C2H10N2OSe3W (P2_1/c) by rSCAN => harmonic mean of the directional hole effective masses 3.168 m_0
BaAuSn (Pnma) by PBEsol => average volume per atom 27.5 A^3/atom